Calculated properties

[r2SCAN] Zr3NbC4 (space group R-3m): relative spread of the superconducting gap over the Fermi surface (r2SCAN, with any SOC correction) = 31 %, defect-free London length λL = 59 nm, r2SCAN superconducting coherence length in the clean limit, including any spin-orbit correction = 94 nm, product λ⟨ω²⟩ of EPC constant and mean square phonon frequency in r2SCAN, with any SOC correction = 1145 meV², r2SCAN logarithmically averaged phonon energy ħω_log, with the spin-orbit coupling correction if any = 30.5 meV
[r2SCAN] AgPtRu6 (space group P2/m, #10), with the lattice vectors of CoAgRu6: DOS within ~0.2 eV of EF = 0.872 states/eV per atom, Hill-averaged shear modulus GH = 161.9 GPa, Hill-averaged Young's modulus = 414.9 GPa, polycrystalline Poisson's ratio ν (Hill average) = 0.281, speed of sound (longitudinal, polycrystalline) = 6.234 km/s, transverse sound velocity vt of the polycrystalline aggregate = 3.439 km/s
[r2SCAN+U] Mg9V10O24 (space group P-1): compression modulus = 171 GPa
[r2SCAN] Rh2ScY (space group P4/mmm, #123): Y-site Vzz = 1.96 ×10²¹ V/m², EFG asymmetry (Y) = 0.00, Sc-site Vzz = -0.84 ×10²¹ V/m², EFG asymmetry (Sc) = 0.00, absolute value of eQV_zz/h at the scandium nucleus = 4.47 MHz, highest-frequency Sc NQR line = 0.957 MHz
[r2SCAN+rVV10] ClH2O2Tm (space group Pnma, #62): d_interlayer (bulk) = 6.27 Å, shortest interatomic distance between layers = 2.44 Å
[r2SCAN+rVV10] Cl5CuFr3 (space group I4/mcm, #140): magnetization = 0.038 T
[r2SCAN] CdZnS2 (space group P3m1): bulk/shear modulus ratio = 2.86, longitudinal acoustic velocity = 4.66 km/s, transverse acoustic velocity = 2.28 km/s, average elastic wave velocity vm = 2.56 km/s, characteristic Debye temperature Θ = 270 K, minimum lattice thermal conductivity = 0.65 W/(m K)
[r2SCAN+rVV10 with HSE06 band edges] BaMoO4(001) (I4_1/a)/Si(110) (Fd-3m) heterointerface, lattice match 2: valence band step from Si to BaMoO4 = -4.49 eV, conduction band step from Si to BaMoO4 = -0.0759 eV
[r2SCAN+rVV10] BrCl6Rb3 (space group Pbam, #55): avg. Bader vol. (Rb) = 27.6 Å3, avg. Bader vol. (Br) = 24.0 Å3, avg. Bader vol. (Cl) = 32.4 Å3
[r2SCAN+rVV10] Sr2CaTe3 (space group Immm): conduction-band effective mass along a = 0.36 m_e, electron effective mass along the c axis = 0.36 m_e, electron effective mass along b = 0.37 m_e
[r2SCAN+U] brownmillerite tetracalcium aluminoferrite: Psp = 41.5 μC/cm², ferroelectric switching barrier (upper bound) = 101 meV atom⁻¹, upper bound to the double-well depth of the polar distortion = 101 meV atom⁻¹, upper bound on the ideal switching field = 51.2 MV/cm, nonpolar reference energy per atom above the polar state = 101 meV atom⁻¹
[r2SCAN+SOC] LaThPt4Si4 (space group Cmmm): DOS within ~0.4 eV of EF = 0.521 states/eV per atom
[r2SCAN+U] ferrous hydroxychloride (Fe2(OH)3Cl) (space group P2_1/c, #14): distance to the convex hull = 0.0 meV atom⁻¹, crystallographic density Dx = 3.19 g cm⁻³
[WC] AlAsBN (space group R3m, #160) (remark: doubtful: it includes the strain energy of another functional's geometry): ΔEf = -0.6 eV atom⁻¹
[HSE06] ZnSi0.25Ge0.75As2 (space group I-42d, #122), statistically disordered mixed crystal: theoretical energy gap including spin-orbit interaction = 1.19 eV
[r2SCAN+rVV10] C2/c Cu6Sn5(110) on Fm-3m CaSe(100) (remark: this method failed a lab check: work of separation): interface separation energy = 0.728 J/m²
[HSE06] GaRbSn (space group P6_3/mmc, #194): theoretical E_gap = 0.4 eV
[r2SCAN] ordered LiMg0.5Zn0.5F3 (space group R3, #146): ΔEf = -3.2 eV atom⁻¹
[r2SCAN+U] LiNi5CoO8 (space group Immm): elastic shear modulus = 95 GPa, modulus of elasticity in tension = 242 GPa
[r2SCAN] ordered Al0.125In0.875P0.25Sb0.75 (space group Pm, #6): DOS within ~0.4 eV of EF = 0.056 states/eV per atom, enthalpy of mixing ΔH_mix from the R3m end members Al4PSb3 and In4PSb3 = 17.38 meV atom⁻¹
[PBEsol] NiPd3Rh (space group Cm, #8): lattice parameter a = 8.486 Å, b-axis length = 3.782 Å, cell length c = 5.995 Å, crystallographic density Dx = 11.72 g cm⁻³, mean nearest-neighbour distance = 2.648 Å, conventional unit-cell parameter β = 134.9 °
[r2SCAN+U] Ca4Mn4O11 (space group P2_1, #4): average QTAIM charge of Ca = 1.59 e, average QTAIM charge of Mn = 1.87 e, average QTAIM charge of O = -1.26 e
[r2SCAN] CaBi2Al2O7 (space group R32): average QTAIM charge of Ca = 1.68 e, average QTAIM charge of Bi = 1.77 e, average QTAIM charge of Al = 2.55 e, average QTAIM charge of O = -1.48 e
[r2SCAN] BaAg5 (space group P6/mmm): bulk resistivity at room temperature = 22 μΩ·cm
[r2SCAN+rVV10 shifted to the HSE06 gap] Ra(OH)2·H2O (space group Pmc21): direct absorption edge (α = 1 μm⁻¹) = 5.82 eV, theoretical offset of the absorption onset above the band gap = 0.32 eV, direct absorption edge (α = 10 μm⁻¹) = 7.37 eV, α_dir(589 nm) = 0.00 per μm, limiting efficiency of a 0.5-micrometre-thick solar cell based on the direct absorption spectrum = 0.0 %
[r2SCAN+U shifted to the HSE06 gap] double perovskite CoLa2O6Pt: zero-frequency electronic refractive index = 2.35, ε_inf = 5.50, refractive index at a wavelength of 589 nm = 2.45, Δn(λ → ∞) = 0.017, optical birefringence at 589 nm = 0.021, Abbe number = 16
[r2SCAN] double perovskite O6SbScSr2 (space group P2_1/c, #14), small electron polaron: energy gain upon self-trapping = 0.66 eV, energy level below the conduction band minimum = 2.10 eV, lattice distortion energy = 1.44 eV, activation energy for hopping = 0.49 eV
[r2SCAN+U+rVV10] CdCl5FeK (space group C2/c, #15): ΔEf = -1.5 eV atom⁻¹
[r2SCAN+rVV10 with HSE06 band edges] PbTe(100) (Fm-3m)/CaSb2O6(10-12) (P-31m) heterointerface: valence band step from CaSb2O6 to PbTe = 3.37 eV
[r2SCAN with HSE06 band edges] clinopyroxene magnesium metagermanate, Mg monovacancy, atomic position 4e: 0, 0.73, 0.25 (remark: further charges may be stable): zero-phonon line (ZPL) for electron capture at q = -1 = 2.39 eV, relaxation energy for electron capture in charge state -1 = 1.12 eV, average phonon energy for electron capture in charge state -1 = 69 meV, lower bound on the HR factor for electron capture at charge -1 = 16.1, classical NMP barrier (e⁻ capture, initial charge state -1) = 0.36 eV, PL peak position for radiative electron capture by the -1 charge state = 1.27 eV
[r2SCAN] Au4PdTa (space group C2/m, #12): intensity reflection coefficient at 450 nm = 53 %, intensity reflection coefficient at 550 nm = 48 %, intensity reflection coefficient at 633 nm = 52 %, intensity reflection coefficient at 650 nm = 53 %
[r2SCAN+rVV10 with HSE06 band edges] chalcopyrite silver gallium telluride, Si substituting for Ga, in the growth environment that most promotes this defect (remark: further charges may be stable): ΔEf(q = +1) with the Fermi energy at the VBM = 0.00 eV, ΔEf(q = 0) with the Fermi energy at the VBM = 1.18 eV, ΔEf(q = -1) with the Fermi energy at the VBM = 2.24 eV